crystal; space group; case; theory; remark; result
stannite-type Cu2HgSnTe4; -; single germanium impurity atom; r²SCAN+rVV10; it replaces Sn; "solution energy referenced to the solute chemical potential at saturation 0.09 eV; volume change ΔV -12.5 Å³ per solute atom"
delta-niobium mononitride; -; single platinum impurity atom; r2SCAN meta-GGA; it replaces N; "solution energy referenced to the solute chemical potential at saturation 3.48 eV; volume change ΔV 15.9 Å³ per solute atom"
Ti2GeSi; P21/m; dilute boron dopant on a silicon site; r2SCAN meta-GGA; -; "solution energy referenced to the solute chemical potential at saturation 1.34 eV; volume change ΔV -8.3 Å³ per solute atom"
B20 manganese monogermanide; -; single gallium impurity atom; r2SCAN meta-GGA; it replaces Ge; "solution energy referenced to the solute chemical potential at saturation -0.09 eV; volume change ΔV 0.8 Å³ per solute atom"
Ba2Mn3Sb2O2; I4/mmm; dilute fluorine dopant on an oxygen site; r2SCAN meta-GGA; -; "solution energy referenced to the solute chemical potential at saturation 1.02 eV; volume change ΔV 5.6 Å³ per solute atom"
rocksalt zirconium mononitride; -; dilute magnesium dopant on a zirconium site; r2SCAN meta-GGA; -; "solution energy referenced to the solute chemical potential at saturation 0.20 eV; volume change ΔV -2.7 Å³ per solute atom; binding energy E_b of the most strongly bound adjacent solute–vacancy pair -0.10 eV"
Cr6CN2; P-31m; single copper impurity atom; r2SCAN meta-GGA; it replaces Cr; "solution energy referenced to the solute chemical potential at saturation 1.14 eV; volume change ΔV 0.8 Å³ per solute atom"
BaAg2Sn2; I4/mmm; single silicon impurity atom; r2SCAN meta-GGA; it replaces Sn; "solution energy referenced to the solute chemical potential at saturation 0.13 eV; volume change ΔV -13.8 Å³ per solute atom"
ScNiSn; P-62m; single niobium impurity atom; r2SCAN meta-GGA; it replaces Sc; "solution energy referenced to the solute chemical potential at saturation 0.98 eV; volume change ΔV -3.7 Å³ per solute atom"
Ir2Si; Pnma; single arsenic impurity atom; r2SCAN meta-GGA; it replaces Si; "solution energy referenced to the solute chemical potential at saturation 1.16 eV; volume change ΔV 3.2 Å³ per solute atom"
V3Se4; C2/m; dilute Cu solute; r2SCAN meta-GGA; it replaces V; "solution energy referenced to the solute chemical potential at saturation 0.59 eV; volume change ΔV -2.6 Å³ per solute atom"
Hf3Cu4Si2; P-62m; single phosphorus impurity atom; r2SCAN meta-GGA; it replaces Si; "solution energy referenced to the solute chemical potential at saturation 0.17 eV; volume change ΔV -2.0 Å³ per solute atom"